According to r²SCAN, monoclinic BCuSSe [Cc] has an absorption length at 30.4 nm (TDDFT) of 56.7 nm, an absorption length at 58.4 nm (TDDFT) of 12.2 nm, a reflectance at a wavelength of 30.4 nm from time-dependent density functional theory of 0.40 % and a reflectance at a wavelength of 58.4 nm from time-dependent density functional theory of 15.7 %.